First-principles data

Within r²SCAN, orthorhombic MoIr2Si3 (Pmc2_1, orthorhombic) is found to have an average QTAIM charge of Mo of 0.38 e, an average QTAIM charge of Ir of -1.40 e and an average QTAIM charge of Si of 0.81 e.
Within r2SCAN+rVV10, monoclinic CeSe2I2 (C2/m, monoclinic) is found to have an average QTAIM charge of Ce of 1.79 e, an average QTAIM charge of Se of -0.38 e and an average QTAIM charge of I of -0.52 e.
TiIr (Amm2) was studied in r²SCAN, where its average QTAIM charge of Ti equals 1.54 e and its average QTAIM charge of Ir equals -1.54 e.
Within r²SCAN, tetragonal MnPd14Sb (P4/mmm, tetragonal) is found to have an average QTAIM charge of Mn of 0.98 e, an average QTAIM charge of Pd of -0.12 e and an average QTAIM charge of Sb of 0.75 e.
trigonal Ba9Bi3N2 (P-3m1, trigonal) was studied in r2SCAN+rVV10, where its average QTAIM charge of Ba equals 1.08 e, its average QTAIM charge of Bi equals -1.92 e and its average QTAIM charge of N equals -1.83 e.
Within r2SCAN+rVV10, tetragonal FrMg4P3 (P4/mmm, tetragonal) is found to have an average QTAIM charge of Fr of 0.78 e, an average QTAIM charge of Mg of 1.60 e and an average QTAIM charge of P of -2.39 e.
orthorhombic Zr4Rh3Au (Imm2, orthorhombic) was studied in r²SCAN, where its average QTAIM charge of Zr equals 1.63 e, its average QTAIM charge of Rh equals -1.64 e and its average QTAIM charge of Au equals -1.57 e.
Within r2SCAN+rVV10, monoclinic RbK2IBr4 (C2/c, monoclinic) is found to have an average QTAIM charge of Rb of 0.85 e, an average QTAIM charge of K of 0.85 e, an average QTAIM charge of I of 0.20 e and an average QTAIM charge of Br of -0.69 e.
Within r²SCAN, Y4Co3 (P-3) is found to have an average QTAIM charge of Y of 1.34 e and an average QTAIM charge of Co of -1.79 e.
Within r²SCAN, rhombohedral barium hydride nitride (R-3m, rhombohedral) is found to have an average QTAIM charge of Ba of 1.31 e, an average QTAIM charge of N of -1.84 e and an average QTAIM charge of H of -0.78 e.
rhombohedral TiCu9In2 (R-3m, rhombohedral) was studied in r²SCAN, where its average QTAIM charge of Ti equals 1.42 e, its average QTAIM charge of Cu equals -0.24 e and its average QTAIM charge of In equals 0.37 e.
Within r²SCAN, cubic Zr3Ni6Zn2 (Im-3m, cubic) is found to have an average QTAIM charge of Zr of 1.31 e, an average QTAIM charge of Ni of -0.53 e and an average QTAIM charge of Zn of -0.38 e.
NbVAl (Imma) was studied in r²SCAN, where its average QTAIM charge of Nb equals 0.37 e, its average QTAIM charge of V equals -0.17 e and its average QTAIM charge of Al equals -0.20 e.
C11H21N3 (Cc) was studied in r2SCAN+rVV10, where its average QTAIM charge of C equals 0.27 e, its average QTAIM charge of H equals 0.04 e and its average QTAIM charge of N equals -1.27 e.
Within r2SCAN+rVV10, monoclinic CuMnFeTe3 (P2_1/m, monoclinic) is found to have an average QTAIM charge of Cu of 0.16 e, an average QTAIM charge of Mn of 0.84 e, an average QTAIM charge of Fe of 0.38 e and an average QTAIM charge of Te of -0.46 e.
tetragonal BaGa2Te4 (P4/nbm, tetragonal) was studied in r2SCAN+rVV10, where its average QTAIM charge of Ba equals 1.44 e, its average QTAIM charge of Ga equals 0.71 e and its average QTAIM charge of Te equals -0.72 e.
Within r2SCAN+rVV10, monoclinic Cs2SiTeSeS (C2/m, monoclinic) is found to have an average QTAIM charge of Cs of 0.80 e, an average QTAIM charge of Si of 2.05 e, an average QTAIM charge of Te of -0.91 e, an average QTAIM charge of Se of -1.31 e and an average QTAIM charge of S of -1.42 e.
tetragonal Ba4GeAs4 (P4_2/nmc, tetragonal) was studied in r2SCAN+rVV10, where its average QTAIM charge of Ba equals 1.33 e, its average QTAIM charge of Ge equals 0.27 e and its average QTAIM charge of As equals -1.39 e.
triclinic RbV2Br8 (P-1, triclinic) was studied in r2SCAN+U+rVV10, where its average QTAIM charge of Rb equals 0.87 e, its average QTAIM charge of V equals 1.63 e and its average QTAIM charge of Br equals -0.52 e.
orthorhombic K2Fe2O(C2O4)2Cl2·4H2O (Fdd2, orthorhombic) was studied in r2SCAN+U+rVV10, where its average QTAIM charge of K equals 0.89 e, its average QTAIM charge of Fe equals 1.88 e, its average QTAIM charge of H equals 0.59 e, its average QTAIM charge of C equals 1.75 e, its average QTAIM charge of O equals -1.22 e and its average QTAIM charge of Cl equals -0.69 e.
Within r²SCAN, monoclinic AgAl5Se8 (C2, monoclinic) is found to have an average QTAIM charge of Ag of 0.30 e, an average QTAIM charge of Al of 2.21 e and an average QTAIM charge of Se of -1.42 e.
orthorhombic CaLaPd2Al4 (Amm2, orthorhombic) was studied in r²SCAN, where its average QTAIM charge of Ca equals 1.37 e, its average QTAIM charge of La equals 1.40 e, its average QTAIM charge of Pd equals -3.08 e and its average QTAIM charge of Al equals 0.85 e.
triclinic C6H18MnN4Se3Sn (P-1, triclinic) was studied in r2SCAN+rVV10, where its average QTAIM charge of N equals -1.17 e, its average QTAIM charge of H equals 0.15 e, its average QTAIM charge of Mn equals 1.35 e, its average QTAIM charge of Sn equals 1.26 e, its average QTAIM charge of C equals 0.33 e and its average QTAIM charge of Se equals -0.87 e.
Within r²SCAN, orthorhombic Sc3AlC3 (Pnma, orthorhombic) is found to have an average QTAIM charge of Sc of 1.70 e, an average QTAIM charge of Al of 2.28 e and an average QTAIM charge of C of -2.46 e.
Within r²SCAN, Cu8Ge (I4/mmm) is found to have an average QTAIM charge of Cu of 0.01 e and an average QTAIM charge of Ge of -0.06 e.
Rb2TaI8 (C2/m) was studied in r2SCAN+rVV10, where its average QTAIM charge of Rb equals 0.84 e, its average QTAIM charge of Ta equals 1.92 e and its average QTAIM charge of I equals -0.45 e.
orthorhombic ErZn2 (Imma, orthorhombic) was studied in r²SCAN, where its average QTAIM charge of Er equals 1.53 e and its average QTAIM charge of Zn equals -0.77 e.
Within r²SCAN, orthorhombic MgGa4Al3 (Pmma, orthorhombic) is found to have an average QTAIM charge of Mg of 1.56 e, an average QTAIM charge of Ga of -0.72 e and an average QTAIM charge of Al of 0.44 e.
Within r²SCAN, hexagonal Y3Pd2In4 (P-6, hexagonal) is found to have an average QTAIM charge of Y of 1.63 e, an average QTAIM charge of Pd of -1.45 e and an average QTAIM charge of In of -0.50 e.
Rb2Ca(CO3)2 (R-3m) was studied in r²SCAN, where its average QTAIM charge of Rb equals 0.87 e, its average QTAIM charge of Ca equals 1.66 e, its average QTAIM charge of C equals 2.35 e and its average QTAIM charge of O equals -1.35 e.
Within r²SCAN, cubic Ti3CoAl2C (Fd-3m, cubic) is found to have an average QTAIM charge of Ti of 1.37 e, an average QTAIM charge of Co of -3.48 e, an average QTAIM charge of Al of 0.78 e and an average QTAIM charge of C of -2.20 e.
Within r2SCAN+rVV10, monoclinic Pu4C2Br5 (C2/m, monoclinic) is found to have an average QTAIM charge of Pu of 1.53 e, an average QTAIM charge of C of -1.31 e and an average QTAIM charge of Br of -0.70 e.